| crystal | space group | system | method | remark | result |
|---|---|---|---|---|---|
| CaMg(AsO₄)F | C2/c, #15 | calcium vacancy defect, in the growth limit that most favours this defect | r2SCAN with HSE06 band edges | - | energy of formation for net charge +1 with the electron chemical potential at the VBM 3.43 eV; energy of formation for net charge -1 with the electron chemical potential at the VBM 5.30 eV; energy of formation for net charge -2 with the electron chemical potential at the VBM 7.63 eV |
| Rb2BiNpTe4 | P2/m | - | r2SCAN+rVV10 | - | effective mass of holes in the [101] direction 1.2 mₑ; hole effective mass along b 1.9 mₑ |
| InGaS2Se | Cmc21 | - | LDA | - | lowest optical phonon frequency at Γ (imaginary shown as negative) 36.34 1/cm |
| Ba₂CdF₆ | P3̄m1, #164 | constrained to the Ba₂MgF₆ lattice | PBEsol | - | lowest optical phonon frequency at Γ (imaginary shown as negative) -108.4 1/cm; direction-averaged optical dielectric constant 2.888; n_∞ (orientational average) 1.699; birefringence Δn (n_e − n_o) 0.011 |
| YSc(BO₃)₂ | R3̄, #148 | - | r²SCAN | - | ΔE(VB1–VB2) 0.17 eV |
| Yb₂FeS₄ | Fd3̄m, #227 | - | r²SCAN | - | TDDFT absorption depth at 30.4 nm 24.2 nm; TDDFT absorption depth at 58.4 nm 19.0 nm; reflectivity at 30.4 nm (TDDFT) 0.57 %; reflectivity at 58.4 nm (TDDFT) 7 % |
| Mg₂SnGeP₄ | I4̄, #82 | holes in the valence band | HSE06 + SOC | - | Seebeck coefficient (1e+18 cm⁻³ doping, 900 K) 714 μV/K; Seebeck coefficient (1e+19 cm⁻³ doping, 900 K) 517 μV/K; Seebeck coefficient (1e+20 cm⁻³ doping, 900 K) 323 μV/K; Seebeck coefficient (1e+21 cm⁻³ doping, 900 K) 151 μV/K |
| MgGeSb₂ | I4̄2d, #122 | - | HSE06 + SOC | - | intrinsic Seebeck coefficient at 600 K -123 μV/K; intrinsic Seebeck coefficient at 900 K -81 μV/K |
| Bi₃InTe₆ | R3m, #160 | - | r2SCAN+rVV10 | - | CBM effective mass 0.21 mₑ |
| NiIr₃ | P4/mmm, #123 | - | r²SCAN | - | n(Ni 3d) per atom summed over filled states 8.7; nickel 3d band centre (filled states only, Fermi level at zero) -2.03 eV; n(Ir 5d) per atom summed over filled states 7.9; iridium 5d band centre (filled states only, Fermi level at zero) -3.84 eV |
| Ca₂Ta₂O₇ (calcium pyrotantalate) | Cmcm, #63 | - | derived from G0W0 from HSE06 | - | G₀W₀ quasiparticle gap opening relative to HSE06 0.93 eV |
| Hf₄FeCu | P4/mmm, #123 | - | r²SCAN | - | magnetization M 0.0 μ_B/atom |
| gamma-calcium sulfate | P6₄22, #181 | holes in the valence band | HSE06 + SOC | - | Seebeck coefficient (1e+18 cm⁻³ doping, 900 K) 806 μV/K; Seebeck coefficient (1e+19 cm⁻³ doping, 900 K) 608 μV/K; Seebeck coefficient (1e+20 cm⁻³ doping, 900 K) 410 μV/K; Seebeck coefficient (1e+21 cm⁻³ doping, 900 K) 216 μV/K |
| glassy InGaZnO₄ | - | palladium-on-indium substitution, average over sites | HSE06 | this method failed its lab check; a learned potential made the glass; often metastable | (-/2-) thermodynamic transition level above the valence band edge 3.59 eV; (-/2-) thermodynamic transition level below the conduction band edge -0.90 eV; (2-/3-) thermodynamic transition level above the valence band edge 3.84 eV; (2-/3-) thermodynamic transition level below the conduction band edge -1.14 eV; (-/3-) thermodynamic transition level above the valence band edge 3.71 eV; (-/3-) thermodynamic transition level below the conduction band edge -1.02 eV |
| Cd₂SnAs₄ | Pnma, #62 | - | r2SCAN+rVV10 | - | one-dimensional r.m.s. amplitude of vibration of cadmium atoms at 0 K 0.047 angstrom; one-dimensional r.m.s. amplitude of vibration of tin atoms at 0 K 0.040 angstrom; one-dimensional r.m.s. amplitude of vibration of arsenic atoms at 0 K 0.044 angstrom |
| β-BaZr(PO₄)₂ | - | - | r²SCAN | - | elastic tensor component C11 168 GPa; elastic tensor component C12 79.2 GPa; elastic tensor component C13 31.5 GPa; elastic tensor component C33 82.3 GPa; elastic tensor component C44 44.0 GPa; elastic tensor component C14 13.2 GPa |